Computed values

1. LiNbCoAl (space group F-43m): PBEsol volume of the conventional unit cell 206.0 Å³, number of formula units Z 4
2. Y2GeI2 (space group R-3m): PBE+D3(BJ) unit cell volume (hexagonal axes) 475.3 Å³, number of atoms in the cell 15
3. CuBiO2 (space group P21/m): PBEsol+U+D3 cell volume (8 atoms) 126.6 Å³
4. tetragonal LaIrPO (space group P4/nmm): r2SCAN cell volume V 138.8 Å³, number of formula units Z 2
5. monoclinic Ca2CrNbO6 (space group P2_1/c): r²SCAN+U unit cell volume 229.6 Å³, number of atoms in the cell 20
6. orthorhombic SrInP (space group Pnma): r²SCAN+rVV10 conventional cell volume 327.7 Å³, number of formula units Z 4, volume per atom 27.31 Å³
7. tetragonal BaSr2CoO5 (space group I4/mcm): HSE06 volume of the conventional unit cell (36 atoms) 554.4 Å³
8. monoclinic NbI3Br (space group C2/m): r²SCAN+D3(BJ) volume of the conventional unit cell (20 atoms) 692.6 Å³, volume per atom 34.63 Å³
9. CoSc2ZrO6 (space group I4/mmm): r²SCAN+U unit-cell volume (Z = 2) 311.8 Å³
10. ZrTiTe4 (space group P2/m): r²SCAN+D3(BJ) cell volume V (6 atoms) 172.8 Å³, volume per atom 28.81 Å³
11. Fr5SbTe4 (space group P1): r²SCAN+D4 cell volume 605.7 Å³, number of atoms in the cell 10, volume per atom 60.57 Å³
12. trigonal WMoCV (space group P3m1): PBE unit cell volume 52.67 Å³, number of formula units Z 1, volume per atom 13.17 Å³
13. orthorhombic SrLaNiCuGe2N2 (space group Pmm2): PBEsol cell volume V 128.2 Å³, number of atoms in the cell 8
14. monoclinic Gd4PtSi3 (space group Pm): r2SCAN unit-cell volume (8 atoms) 182.4 Å³
15. cubic barium titanate: rigid-ion Morse (force field) cell volume 64.12 Å³, number of atoms in the cell 5
16. Sn7Si5 (space group P3m1): PBEsol cell volume V (Z = 1) 334.5 Å³
17. monoclinic Bi4Te5 (space group P2_1/m): r²SCAN+rVV10 unit cell volume (18 atoms) 629.5 Å³, volume per atom 34.97 Å³
18. K2NaCoF6 (space group Fm-3m): r²SCAN+rVV10 cell volume V 522.0 Å³, number of atoms in the cell 40, volume per atom 13.05 Å³
19. tetragonal LaAu5In (space group I-4m2): r2SCAN unit cell volume 288.1 Å³, number of atoms in the cell 14
20. tetragonal lutetium phosphate (space group P4/nbm): AM05 volume of the unit cell (12 atoms) 125.0 Å³, volume per atom 10.41 Å³
21. SrTaO2N (space group Cc): r²SCANh unit cell volume (20 atoms) 261.8 Å³
22. KCuO (space group I4/mmm): SevenNet-l3i5 (machine-learned potential) unit cell volume (24 atoms) 486.2 Å³
23. orthorhombic AgTlSe (space group Pnma): r²SCAN+SOC cell volume V (12 atoms) 295.7 Å³
24. monoclinic LaYSc2O6 (space group Cm): r2SCAN volume of the conventional unit cell 266.3 Å³, number of atoms in the cell 20
25. tetragonal Li2In3 (space group P4/mbm): r2SCAN unit cell volume (Z = 2) 212.5 Å³
26. PbCr2O4 (space group P2/c): r²SCAN+U volume of the unit cell (Z = 2) 180.2 Å³
27. tetragonal BeZnGe2As4 (space group I-42m): PBEsol unit cell volume 335.2 Å³, number of formula units Z 2, volume per atom 20.95 Å³
28. TiCu3 (space group Pm-3m): r2SCAN unit cell volume (4 atoms) 52.36 Å³
29. orthorhombic PtSi (space group Pnma): PET-MAD-S 1.6 (machine-learned potential) unit cell volume (8 atoms) 121.3 Å³
30. Cs2SrBr2Cl2 (space group I212121): r²SCAN+rVV10 unit cell volume 1030 Å³, number of atoms in the cell 28
31. NaLaNiRhO6 (space group Cm): r2SCAN unit cell volume (Z = 2) 227.0 Å³
32. orthorhombic YInGa2N4 (space group Pmmm): PET-MAD-S 1.6 (machine-learned potential) cell volume V (Z = 1) 93.74 Å³, volume per atom 11.72 Å³